DFT results

r²SCAN gives the (120) surface of tetragonal MnAl₄N₅ in No. 82 a WF of 4.57 eV. r²SCAN predicts that the (100) surface of Ca2Pd6Ge in C2/m (ending in CaPd2 over Pd) has a WF of 3.85 eV. r²SCAN predicts that the (110) surface of RhSn in P213 has a WF of 4.65 eV. r²SCAN predicts that the (101) surface of tetragonal SrMgZnGe₂ in No. 119 (terminated by half a layer of Sr over Mg) has a WF of 2.22 eV. r²SCAN predicts that the (110) surface of tetragonal Co₅Pd in No. 123 (3.6 Å thick film) has a WF of 4.62 eV. r²SCAN gives the (107) surface of tetragonal V₅Pd₂Au₄ in No. 139 a WF of 4.06 eV. r²SCAN gives the (100) surface of monoclinic Ca₂Ir₂InSn₃ in No. 8 (terminated by Ca over InSn) a WF of 3.07 eV. r²SCAN gives the (111) surface of VRu3C in Pm-3m a WF of 5.13 eV.